Computed values

1. ordered Ta0.5Nb0.5W0.5Mo1.5 [Pm]: GGA-PBEsol (remark: doubtful: it relaxed to a cell whose proportions differ from the given one's by over 8%) polycrystalline P-wave velocity 5.638 km s⁻¹, isotropic aggregate VS 2.950 km s⁻¹, θD from the mean sound velocity 389.6 K
2. RbK5OTe2 [I4mm]: GGA-PBEsol polycrystalline P-wave velocity 2.910 km s⁻¹, isotropic aggregate VS 1.715 km s⁻¹, θD from the mean sound velocity 175.6 K
3. IrTi3 [P4/mmm]: GAM polycrystalline P-wave velocity 5.432 km s⁻¹, isotropic aggregate VS 3.002 km s⁻¹, θD from the mean sound velocity 398.4 K [observed: IrTi3 (A15, Pm-3n): Debye temperature 238 K]
4. ZnSr3O4 [Pm-3m]: PBEsol+U polycrystalline P-wave velocity 5.847 km s⁻¹, isotropic aggregate VS 3.360 km s⁻¹, θD from the mean sound velocity 447.3 K
5. Ga6P4SbAs [C222]: GGA-PBEsol polycrystalline P-wave velocity 5.393 km s⁻¹, isotropic aggregate VS 3.135 km s⁻¹, θD from the mean sound velocity 370.8 K
6. Zn2Ni3Pt3 [Pmmm]: GGA-PBEsol polycrystalline P-wave velocity 4.693 km s⁻¹, isotropic aggregate VS 2.292 km s⁻¹, θD from the mean sound velocity 327.4 K
7. Nb6NiGa [Pm-3]: SevenNet-0 (machine-learned potential) polycrystalline P-wave velocity 5.146 km s⁻¹, isotropic aggregate VS 2.236 km s⁻¹, θD from the mean sound velocity 292.2 K
8. Sc4La [I4/m]: GGA-PBEsol polycrystalline P-wave velocity 4.301 km s⁻¹, isotropic aggregate VS 2.289 km s⁻¹, θD from the mean sound velocity 258.5 K